Computed values

formula, symmetry, functional, result
LaHfAs2, "R-3m, #166", r²SCAN, arsenic 4p occupation number per atom 3.8; As 4p-band center vs. EF (occupied states) -3.30 eV
NiV2Te2O10, "P-1, #2", r²SCAN+U, tellurium 5p occupation number per atom 1.8; VBM-referenced center of mass of the occupied Te 5p partial DOS -4.55 eV; oxygen 2p occupation number per atom 4.9; VBM-referenced center of mass of the occupied O 2p partial DOS -2.99 eV
K9BiP4S16, P21212, r²SCAN+rVV10, potassium 3p occupation number per atom 6.0; VBM-referenced center of mass of the occupied K 3p partial DOS -13.02 eV; bismuth 6s occupation number per atom 2.0; VBM-referenced center of mass of the occupied Bi 6s partial DOS -9.93 eV; bismuth 6p occupation number per atom 2.1; phosphorus 3p occupation number per atom 2.8
Y2Pd3Ge5, "Ibam, #72", r²SCAN, germanium 4p occupation number per atom 2.8; Ge 4p-band center vs. EF (occupied states) -3.82 eV
ZrIr2Zn, P4/mmm, r²SCAN, zirconium 4d occupation number per atom 3.0; Zr 4d-band center vs. EF (occupied states) -3.49 eV; iridium 5d occupation number per atom 8.2; Ir 5d-band center vs. EF (occupied states) -3.08 eV; zinc 3d occupation number per atom 10; Zn 3d-band center vs. EF (occupied states) -7.45 eV
YAg3Se3, "P-31m, #162", r²SCAN, silver 4d occupation number per atom 9.8; VBM-referenced center of mass of the occupied Ag 4d partial DOS -3.66 eV; yttrium 4d occupation number per atom 1.8; selenium 4p occupation number per atom 4.8; VBM-referenced center of mass of the occupied Se 4p partial DOS -2.68 eV
PtAu2Bi6, "P-31m, #162", r²SCAN+rVV10, bismuth 6p occupation number per atom 3.2; Bi 6p-band center vs. EF (occupied states) -3.01 eV
Zr6SnBi2, P-62m, r²SCAN, bismuth 6s occupation number per atom 1.6; Bi 6s-band center vs. EF (occupied states) -12.04 eV; bismuth 6p occupation number per atom 3.6; Bi 6p-band center vs. EF (occupied states) -3.78 eV
CaAg2GeBr6, "C2/c, #15", r²SCAN+rVV10, silver 4d occupation number per atom 9.9; VBM-referenced center of mass of the occupied Ag 4d partial DOS -2.43 eV; germanium 4s occupation number per atom 2.0; VBM-referenced center of mass of the occupied Ge 4s partial DOS -6.05 eV; germanium 4p occupation number per atom 1.6; bromine 4p occupation number per atom 5.5
Sr3CaO4, Pm-3m, r²SCAN, oxygen 2p occupation number per atom 5.4; VBM-referenced center of mass of the occupied O 2p partial DOS -0.87 eV
Ba2MgAu, "Amm2, #38", r²SCAN, barium 5p occupation number per atom 6.0; Ba 5p-band center vs. EF (occupied states) -14.49 eV; gold 5d occupation number per atom 9.9; Au 5d-band center vs. EF (occupied states) -4.56 eV
Zr4Ni3Rh, "Pmm2, #25", r²SCAN, zirconium 4d occupation number per atom 3.1; Zr 4d-band center vs. EF (occupied states) -2.26 eV; nickel 3d occupation number per atom 8.8; Ni 3d-band center vs. EF (occupied states) -2.26 eV; rhodium 4d occupation number per atom 8.3; Rh 4d-band center vs. EF (occupied states) -3.15 eV
BaSrCa2Pt, P4/mmm, r²SCAN, barium 5p occupation number per atom 6.0; Ba 5p-band center vs. EF (occupied states) -14.89 eV; platinum 5d occupation number per atom 9.6; Pt 5d-band center vs. EF (occupied states) -2.95 eV
La2PdGa10, "I4/mmm, #139", r²SCAN, gallium 4s occupation number per atom 1.0; Ga 4s-band center vs. EF (occupied states) -6.91 eV; gallium 4p occupation number per atom 2.0; Ga 4p-band center vs. EF (occupied states) -3.69 eV
Zn2Ga2Bi, "I4/mmm, #139", r²SCAN, zinc 3d occupation number per atom 9.9; Zn 3d-band center vs. EF (occupied states) -7.79 eV; gallium 4s occupation number per atom 1.4; Ga 4s-band center vs. EF (occupied states) -5.86 eV; gallium 4p occupation number per atom 2.3; Ga 4p-band center vs. EF (occupied states) -4.02 eV
Ni5Pt6Al, C2/m, r²SCAN, nickel 3d occupation number per atom 8.7; Ni 3d-band center vs. EF (occupied states) -2.04 eV; platinum 5d occupation number per atom 9.0; Pt 5d-band center vs. EF (occupied states) -3.76 eV; aluminum 3p occupation number per atom 2.4; Al 3p-band center vs. EF (occupied states) -4.87 eV
Sr2UMoO6, "P2_1/c, #14", r²SCAN+U, uranium 6d occupation number per atom 1.7; VBM-referenced center of mass of the occupied U 6d partial DOS -4.55 eV; uranium 5f occupation number per atom 2.6; VBM-referenced center of mass of the occupied U 5f partial DOS -2.05 eV; molybdenum 4d occupation number per atom 4.1; VBM-referenced center of mass of the occupied Mo 4d partial DOS -2.92 eV
RbMgCd3Sb3, Pmm2, r²SCAN+rVV10, antimony 5p occupation number per atom 4.6; VBM-referenced center of mass of the occupied Sb 5p partial DOS -2.24 eV
Au5In, C2/m, r²SCAN, gold 5d occupation number per atom 9.7; Au 5d-band center vs. EF (occupied states) -4.58 eV; indium 5s occupation number per atom 1.3; In 5s-band center vs. EF (occupied states) -6.33 eV; indium 5p occupation number per atom 2.4; In 5p-band center vs. EF (occupied states) -4.37 eV
Cs3CaMg2Cl9, "P-3m1, #164", r²SCAN+rVV10, cesium 5p occupation number per atom 6.0; VBM-referenced center of mass of the occupied Cs 5p partial DOS -5.73 eV; chlorine 3p occupation number per atom 5.8; VBM-referenced center of mass of the occupied Cl 3p partial DOS -1.20 eV
La2Pd3PtP4, "P-4m2, #115", r²SCAN, lanthanum 5d occupation number per atom 2.2; La 5d-band center vs. EF (occupied states) -3.18 eV; lanthanum 4f occupation number per atom 0.2; La 4f-band center vs. EF (occupied states) -2.23 eV; palladium 4d occupation number per atom 9.1; Pd 4d-band center vs. EF (occupied states) -4.07 eV
CdBiSb, "C2, #5", r²SCAN+rVV10, antimony 5s occupation number per atom 1.8; Sb 5s-band center vs. EF (occupied states) -9.16 eV; antimony 5p occupation number per atom 3.6; Sb 5p-band center vs. EF (occupied states) -2.74 eV
FePt5Ag2, "I4/mmm, #139", r²SCAN, iron 3d occupation number per atom 6.4; Fe 3d-band center vs. EF (occupied states) -4.10 eV; platinum 5d occupation number per atom 9.0; Pt 5d-band center vs. EF (occupied states) -3.32 eV; silver 4d occupation number per atom 9.8; Ag 4d-band center vs. EF (occupied states) -4.49 eV
PrIrIn5, "P4/mmm, #123", r²SCAN, indium 5p occupation number per atom 1.9; In 5p-band center vs. EF (occupied states) -3.31 eV
MgNbOsAl, "F-43m, #216", r²SCAN, niobium 4d occupation number per atom 4.6; VBM-referenced center of mass of the occupied Nb 4d partial DOS -2.36 eV; osmium 5d occupation number per atom 7.2; VBM-referenced center of mass of the occupied Os 5d partial DOS -2.55 eV; aluminum 3p occupation number per atom 2.7; VBM-referenced center of mass of the occupied Al 3p partial DOS -3.12 eV
RbMgAuSe2, "Cmme, #67", r²SCAN+rVV10, rubidium 4p occupation number per atom 6.0; VBM-referenced center of mass of the occupied Rb 4p partial DOS -10.93 eV; gold 5d occupation number per atom 9.6; VBM-referenced center of mass of the occupied Au 5d partial DOS -3.03 eV; selenium 4p occupation number per atom 5.1; VBM-referenced center of mass of the occupied Se 4p partial DOS -2.09 eV
La2Mn3Ge5, Ibam, r²SCAN, germanium 4s occupation number per atom 1.4; Ge 4s-band center vs. EF (occupied states) -8.78 eV; germanium 4p occupation number per atom 2.9; Ge 4p-band center vs. EF (occupied states) -3.09 eV
Na7Fe3O8, "P-1, #2", r²SCAN+U, iron 3d occupation number per atom 5.8; VBM-referenced center of mass of the occupied Fe 3d partial DOS -4.90 eV; oxygen 2p occupation number per atom 5.3; VBM-referenced center of mass of the occupied O 2p partial DOS -2.09 eV
Heusler Co2TiSn, "Fm-3m, #225", r²SCAN, tin 5p occupation number per atom 3.3; Sn 5p-band center vs. EF (occupied states) -4.08 eV
Ru2ZrSn, "P4/mmm, #123", r²SCAN, ruthenium 4d occupation number per atom 7.5; Ru 4d-band center vs. EF (occupied states) -2.78 eV; zirconium 4d occupation number per atom 2.9; Zr 4d-band center vs. EF (occupied states) -3.33 eV; tin 5s occupation number per atom 1.2; Sn 5s-band center vs. EF (occupied states) -9.12 eV
LaScPt2Si2, P-3m1, r²SCAN, lanthanum 5d occupation number per atom 2.0; La 5d-band center vs. EF (occupied states) -2.55 eV; lanthanum 4f occupation number per atom 0.2; La 4f-band center vs. EF (occupied states) -1.88 eV; scandium 3d occupation number per atom 1.9; Sc 3d-band center vs. EF (occupied states) -2.87 eV
CePtAl2, Cmcm, r²SCAN, aluminum 3p occupation number per atom 2.1; Al 3p-band center vs. EF (occupied states) -2.91 eV